Simulation summary

When SrPb2SnTe4 (space group P4/mmm) is calculated with r2SCAN, the unit cell volume (8 atoms) is 281.2 Å³.

When AsKSn (space group P63mc) is calculated with r2SCAN, the conventional cell volume (Z = 2) is 190.0 Å³.